Calculated properties

Calculations on NdAuGa3 intermetallic (#107) with r2SCAN with the coupling to phonons yield a r2SCAN Sommerfeld coefficient of 3.61 mJ/(mol K²).

With r2SCAN with the coupling to phonons, we obtain for Ir3Si2 (iridium silicide) (#164) a r2SCAN Sommerfeld coefficient of 2.68 mJ/(mol K²).

With r2SCAN with the coupling to phonons, we obtain for WNiB2 (tungsten nickel boride) (#62) a r2SCAN Sommerfeld coefficient of 2.59 mJ/(mol K²).

Calculations on epsilon-Hf3N2 with r2SCAN with the coupling to phonons yield a r2SCAN Sommerfeld coefficient of 3.83 mJ/(mol K²).

Calculations on S1 Sc2 Se1 (#166) with r2SCAN with the coupling to phonons yield a r2SCAN Sommerfeld coefficient of 6.52 mJ/(mol K²).

With r2SCAN with the coupling to phonons, we obtain for Sc2Ni2Sn intermetallic (#127) a r2SCAN Sommerfeld coefficient of 12.17 mJ/(mol K²).

With r2SCAN with the coupling to phonons, we obtain for TaNb6Al intermetallic (#200) a r2SCAN Sommerfeld coefficient of 23.14 mJ/(mol K²).

Calculations on ScGa2S4 (scandium gallium sulfide) (#166) with r2SCAN with the coupling to phonons yield a r2SCAN Sommerfeld coefficient of 11.33 mJ/(mol K²).

Calculations on Be3Ti4N6 (R3m) with r2SCAN with the coupling to phonons yield a r2SCAN Sommerfeld coefficient of 11.34 mJ/(mol K²).

With r2SCAN with the coupling to phonons, we obtain for Zr2TaC (zirconium tantalum carbide) (#166) a r2SCAN Sommerfeld coefficient of 15.42 mJ/(mol K²).

With r2SCAN with the coupling to phonons, we obtain for ScPtSi (scandium platinum silicide) (#62) a r2SCAN Sommerfeld coefficient of 3.45 mJ/(mol K²).

Calculations on Ca2Pt3Sn5 intermetallic (#36) with r2SCAN with the coupling to phonons yield a r2SCAN Sommerfeld coefficient of 7.69 mJ/(mol K²).